Calculated properties

| compound | space group | case | method | remark | result |
|---|---|---|---|---|---|
| ZnC8O4F4·4H2O | P-1 | holes | r²SCAN+SOC | The holes are so heavy that they may hop rather than move in bands, which the calculation assumes | Seebeck coefficient at 300 K (doping 1e+18 per cm³) 746 μV/K; Seebeck coefficient at 300 K (doping 1e+19 per cm³) 547 μV/K; Seebeck coefficient at 300 K (doping 1e+20 per cm³) 348 μV/K; Seebeck coefficient at 300 K (doping 1e+21 per cm³) 145 μV/K |
| As2 Ca2 O1 Sr2 | I4/mmm, No. 139 | conduction-band electrons | HSE06+SOC | - | Seebeck coefficient at 300 K (doping 1e+18 per cm³) -351 μV/K; Seebeck coefficient at 300 K (doping 1e+19 per cm³) -166 μV/K; Seebeck coefficient at 300 K (doping 1e+20 per cm³) -48 μV/K |
| Ag1 Ho1 Te2 | P-421m, No. 113 | valence-band holes | r²SCAN+SOC | The undoped crystal's own electrons and holes change the coefficient by 10 μV/K or more up to 10¹⁸ per cm³ at 900 K, and the second set's often at heavier doping and lower temperature too. Those values hang on the gap, and on giving electrons and holes the same relaxation time. r2SCAN usually makes a gap too narrow. In the DFT code and without spin-orbit coupling, HSE06 gives these bands a gap of 1.42 eV | Seebeck coefficient at 300 K (doping 1e+18 per cm³) 394 μV/K; Seebeck coefficient at 300 K (doping 1e+19 per cm³) 221 μV/K; Seebeck coefficient at 300 K (doping 1e+20 per cm³) 100 μV/K; Seebeck coefficient at 300 K (doping 1e+21 per cm³) 36 μV/K |
| Ag2 Al2 S1 Se3 | C2, No. 5 | valence-band holes | r²SCAN+SOC | - | Seebeck coefficient at 300 K (doping 1e+18 per cm³) 635 μV/K; Seebeck coefficient at 300 K (doping 1e+19 per cm³) 439 μV/K; Seebeck coefficient at 300 K (doping 1e+20 per cm³) 262 μV/K; Seebeck coefficient at 300 K (doping 1e+21 per cm³) 122 μV/K |
| RbSb2(PO4)(SO4)2 | P-1 | holes | r²SCAN+SOC | - | Seebeck coefficient at 300 K (doping 1e+18 per cm³) 699 μV/K; Seebeck coefficient at 300 K (doping 1e+19 per cm³) 501 μV/K; Seebeck coefficient at 300 K (doping 1e+20 per cm³) 303 μV/K; Seebeck coefficient at 300 K (doping 1e+21 per cm³) 103 μV/K |
| Ba3 Cu2 Mg2 Sb4 | P-3m1, No. 164 | valence-band holes | r²SCAN+SOC | The undoped crystal's own electrons and holes change the coefficient by 10 μV/K or more up to 10¹⁹ per cm³ at 600 K and up to 10¹⁹ at 900 K, and the second set's often at heavier doping and lower temperature too. Those values hang on the gap, and on giving electrons and holes the same relaxation time. r2SCAN usually makes a gap too narrow. HSE06 gives these bands a gap of 0.56 eV | Seebeck coefficient at 300 K (doping 1e+18 per cm³) 313 μV/K; Seebeck coefficient at 300 K (doping 1e+19 per cm³) 136 μV/K; Seebeck coefficient at 300 K (doping 1e+20 per cm³) 52 μV/K |
| Hf2 Ni4 Sb4 Zr1 | I-42m, No. 121 | conduction-band electrons | HSE06+SOC | - | Seebeck coefficient at 300 K (doping 1e+18 per cm³) -541 μV/K; Seebeck coefficient at 300 K (doping 1e+19 per cm³) -345 μV/K; Seebeck coefficient at 300 K (doping 1e+20 per cm³) -165 μV/K; Seebeck coefficient at 300 K (doping 1e+21 per cm³) -48 μV/K |
| 3R-MoSeS | R3m, No. 160 | conduction-band electrons | r²SCAN+SOC | The undoped crystal's own electrons and holes change the coefficient by 10 μV/K or more up to 10¹⁸ per cm³ at 900 K, and the second set's often at heavier doping and lower temperature too. Those values hang on the gap, and on giving electrons and holes the same relaxation time. r2SCAN usually makes a gap too narrow. HSE06 gives these bands a gap of 1.34 eV | Seebeck coefficient at 300 K (doping 1e+18 per cm³) -611 μV/K; Seebeck coefficient at 300 K (doping 1e+19 per cm³) -415 μV/K; Seebeck coefficient at 300 K (doping 1e+20 per cm³) -236 μV/K; Seebeck coefficient at 300 K (doping 1e+21 per cm³) -94 μV/K |
| LiAuF6 | R-3 | electrons | r²SCAN+SOC | The electrons are so heavy that they may hop rather than move in bands, which the calculation assumes | Seebeck coefficient at 300 K (doping 1e+18 per cm³) -853 μV/K; Seebeck coefficient at 300 K (doping 1e+19 per cm³) -654 μV/K; Seebeck coefficient at 300 K (doping 1e+20 per cm³) -456 μV/K; Seebeck coefficient at 300 K (doping 1e+21 per cm³) -256 μV/K |
| C20H26O16Zn2 | P-1, No. 2 | conduction-band electrons | HSE06+SOC | - | Seebeck coefficient at 300 K (doping 1e+18 per cm³) -652 μV/K; Seebeck coefficient at 300 K (doping 1e+19 per cm³) -454 μV/K; Seebeck coefficient at 300 K (doping 1e+20 per cm³) -258 μV/K; Seebeck coefficient at 300 K (doping 1e+21 per cm³) -67 μV/K |
| BiCuSF2 | Cmcm | holes | r²SCAN+SOC | - | Seebeck coefficient at 300 K (doping 1e+18 per cm³) 575 μV/K; Seebeck coefficient at 300 K (doping 1e+19 per cm³) 381 μV/K; Seebeck coefficient at 300 K (doping 1e+20 per cm³) 216 μV/K; Seebeck coefficient at 300 K (doping 1e+21 per cm³) 101 μV/K |
| N2 O11 Sr2 Ti6 | Cm, No. 8 | valence-band holes | HSE06+SOC | The holes are so heavy that they may hop rather than move in bands, which the calculation assumes | Seebeck coefficient at 300 K (doping 1e+18 per cm³) 706 μV/K; Seebeck coefficient at 300 K (doping 1e+19 per cm³) 508 μV/K; Seebeck coefficient at 300 K (doping 1e+20 per cm³) 309 μV/K; Seebeck coefficient at 300 K (doping 1e+21 per cm³) 104 μV/K |
| Ag2 Ge1 S2 Te1 | Imm2, No. 44 | valence-band holes | HSE06+SOC | - | Seebeck coefficient at 300 K (doping 1e+18 per cm³) 426 μV/K; Seebeck coefficient at 300 K (doping 1e+19 per cm³) 234 μV/K; Seebeck coefficient at 300 K (doping 1e+20 per cm³) 92 μV/K; Seebeck coefficient at 300 K (doping 1e+21 per cm³) 30 μV/K |
| Ir2 S3 | Pbcn, No. 60 | valence-band holes | r²SCAN+SOC | The undoped crystal's own electrons and holes change the coefficient by 10 μV/K or more up to 10¹⁸ per cm³ at 900 K, and the second set's often at heavier doping and lower temperature too. Those values hang on the gap, and on giving electrons and holes the same relaxation time. r2SCAN usually makes a gap too narrow | Seebeck coefficient at 300 K (doping 1e+18 per cm³) 484 μV/K; Seebeck coefficient at 300 K (doping 1e+19 per cm³) 290 μV/K; Seebeck coefficient at 300 K (doping 1e+20 per cm³) 125 μV/K; Seebeck coefficient at 300 K (doping 1e+21 per cm³) 73 μV/K |
| K1 O2 Sc1 | R-3m, No. 166 | conduction-band electrons | r²SCAN+SOC | - | Seebeck coefficient at 300 K (doping 1e+18 per cm³) -573 μV/K; Seebeck coefficient at 300 K (doping 1e+19 per cm³) -376 μV/K; Seebeck coefficient at 300 K (doping 1e+20 per cm³) -188 μV/K; Seebeck coefficient at 300 K (doping 1e+21 per cm³) -56 μV/K |
| As2 O8 Sc1 Y1 | I-4m2, No. 119 | conduction-band electrons | r²SCAN+SOC | - | Seebeck coefficient at 300 K (doping 1e+18 per cm³) -431 μV/K; Seebeck coefficient at 300 K (doping 1e+19 per cm³) -241 μV/K; Seebeck coefficient at 300 K (doping 1e+20 per cm³) -112 μV/K; Seebeck coefficient at 300 K (doping 1e+21 per cm³) -47 μV/K |
| As1 Rh1 S1 | Pca21, No. 29 | conduction-band electrons | r²SCAN+SOC | The undoped crystal's own electrons and holes change the coefficient by 10 μV/K or more up to 10¹⁸ per cm³ at 900 K, and the second set's often at heavier doping and lower temperature too. Those values hang on the gap, and on giving electrons and holes the same relaxation time. r2SCAN usually makes a gap too narrow. HSE06 gives these bands a gap of 1.83 eV | Seebeck coefficient at 300 K (doping 1e+18 per cm³) -559 μV/K; Seebeck coefficient at 300 K (doping 1e+19 per cm³) -365 μV/K; Seebeck coefficient at 300 K (doping 1e+20 per cm³) -198 μV/K; Seebeck coefficient at 300 K (doping 1e+21 per cm³) -102 μV/K |
| Hg2Cr2O8·H2O | C2/c | electrons | HSE06+SOC | - | Seebeck coefficient at 300 K (doping 1e+18 per cm³) -716 μV/K; Seebeck coefficient at 300 K (doping 1e+19 per cm³) -518 μV/K; Seebeck coefficient at 300 K (doping 1e+20 per cm³) -320 μV/K; Seebeck coefficient at 300 K (doping 1e+21 per cm³) -123 μV/K |
| O4 Sn3 | P42/mbc, No. 135 | conduction-band electrons | HSE06+SOC | - | Seebeck coefficient at 300 K (doping 1e+18 per cm³) -348 μV/K; Seebeck coefficient at 300 K (doping 1e+19 per cm³) -164 μV/K; Seebeck coefficient at 300 K (doping 1e+20 per cm³) -47 μV/K; Seebeck coefficient at 300 K (doping 1e+21 per cm³) -45 μV/K |
| Ba2Sn3O8 | C2/m | electrons | HSE06+SOC | - | Seebeck coefficient at 300 K (doping 1e+18 per cm³) -369 μV/K; Seebeck coefficient at 300 K (doping 1e+19 per cm³) -182 μV/K; Seebeck coefficient at 300 K (doping 1e+20 per cm³) -53 μV/K |
| Ba10 O24 P6 S1 | P-3, No. 147 | conduction-band electrons | HSE06+SOC | - | Seebeck coefficient at 300 K (doping 1e+18 per cm³) -524 μV/K; Seebeck coefficient at 300 K (doping 1e+19 per cm³) -329 μV/K; Seebeck coefficient at 300 K (doping 1e+20 per cm³) -154 μV/K; Seebeck coefficient at 300 K (doping 1e+21 per cm³) -33 μV/K |
| Cu2 Na1 Nb1 S4 | Ama2, No. 40 | conduction-band electrons | HSE06+SOC | - | Seebeck coefficient at 300 K (doping 1e+18 per cm³) -611 μV/K; Seebeck coefficient at 300 K (doping 1e+19 per cm³) -413 μV/K; Seebeck coefficient at 300 K (doping 1e+20 per cm³) -218 μV/K; Seebeck coefficient at 300 K (doping 1e+21 per cm³) -83 μV/K |
| H4 N2 Sr1 | I41/amd, No. 141 | conduction-band electrons | HSE06+SOC | - | Seebeck coefficient at 300 K (doping 1e+18 per cm³) -396 μV/K; Seebeck coefficient at 300 K (doping 1e+19 per cm³) -206 μV/K; Seebeck coefficient at 300 K (doping 1e+20 per cm³) -65 μV/K |
| In2 Se1 Sn1 | I-42d, No. 122 | conduction-band electrons | r²SCAN+SOC | The undoped crystal's own electrons and holes change the coefficient by 10 μV/K or more up to 10¹⁸ per cm³ at 300 K, up to 10¹⁸ at 600 K and up to 10¹⁹ at 900 K, and the second set's often at heavier doping and lower temperature too. Those values hang on the gap, and on giving electrons and holes the same relaxation time. r2SCAN can close a real gap | Seebeck coefficient at 300 K (doping 1e+18 per cm³) -66 μV/K; Seebeck coefficient at 300 K (doping 1e+19 per cm³) -36 μV/K |
| Be1 Ge1 N2 | Pna21, No. 33 | conduction-band electrons | HSE06+SOC | - | Seebeck coefficient at 300 K (doping 1e+18 per cm³) -364 μV/K; Seebeck coefficient at 300 K (doping 1e+19 per cm³) -178 μV/K; Seebeck coefficient at 300 K (doping 1e+20 per cm³) -52 μV/K |
| Bi1 Ga1 O2 S1 | P4mm, No. 99 | valence-band holes | r²SCAN+SOC | - | Seebeck coefficient at 300 K (doping 1e+18 per cm³) 578 μV/K; Seebeck coefficient at 300 K (doping 1e+19 per cm³) 382 μV/K; Seebeck coefficient at 300 K (doping 1e+20 per cm³) 207 μV/K; Seebeck coefficient at 300 K (doping 1e+21 per cm³) 120 μV/K |
| Sr2GeSe2S2 | Ama2 | electrons | r²SCAN+SOC | - | Seebeck coefficient at 300 K (doping 1e+18 per cm³) -414 μV/K; Seebeck coefficient at 300 K (doping 1e+19 per cm³) -223 μV/K; Seebeck coefficient at 300 K (doping 1e+20 per cm³) -75 μV/K |
| B2 Ca1 O6 Zr1 | R-3, No. 148 | valence-band holes | r²SCAN+SOC | - | Seebeck coefficient at 300 K (doping 1e+18 per cm³) 704 μV/K; Seebeck coefficient at 300 K (doping 1e+19 per cm³) 506 μV/K; Seebeck coefficient at 300 K (doping 1e+20 per cm³) 311 μV/K; Seebeck coefficient at 300 K (doping 1e+21 per cm³) 141 μV/K |
| Bi4 S3 Te3 | R3m, No. 160 | valence-band holes | r²SCAN+SOC | The undoped crystal's own electrons and holes change the coefficient by 10 μV/K or more up to 10¹⁹ per cm³ at 300 K, up to 10²⁰ at 600 K and up to 10²⁰ at 900 K, and the second set's often at heavier doping and lower temperature too. Those values, of which some even have their sign reversed, hang on the gap, and on giving electrons and holes the same relaxation time. r2SCAN usually makes a gap too narrow. HSE06 gives these bands a gap of 0.03 eV | Seebeck coefficient at 300 K (doping 1e+18 per cm³) 28 μV/K; Seebeck coefficient at 300 K (doping 1e+19 per cm³) 121 μV/K; Seebeck coefficient at 300 K (doping 1e+20 per cm³) 83 μV/K |
| DyH3 | P-3c1 | electrons | DFT-HSE06 | - | Seebeck coefficient at 300 K (doping 1e+18 per cm³) -370 μV/K; Seebeck coefficient at 300 K (doping 1e+19 per cm³) -190 μV/K; Seebeck coefficient at 300 K (doping 1e+20 per cm³) -57 μV/K |
| langasite-type Ca3Al3NbSi2O14 | - | valence-band holes | HSE06+SOC | The holes are so heavy that they may hop rather than move in bands, which the calculation assumes | Seebeck coefficient at 300 K (doping 1e+18 per cm³) 747 μV/K; Seebeck coefficient at 300 K (doping 1e+19 per cm³) 549 μV/K; Seebeck coefficient at 300 K (doping 1e+20 per cm³) 354 μV/K; Seebeck coefficient at 300 K (doping 1e+21 per cm³) 175 μV/K |
| Bi2 S8 Sn5 | P-3m1, No. 164 | valence-band holes | HSE06+SOC | - | Seebeck coefficient at 300 K (doping 1e+18 per cm³) 73 μV/K; Seebeck coefficient at 300 K (doping 1e+19 per cm³) 79 μV/K; Seebeck coefficient at 300 K (doping 1e+20 per cm³) 72 μV/K; Seebeck coefficient at 300 K (doping 1e+21 per cm³) 12 μV/K |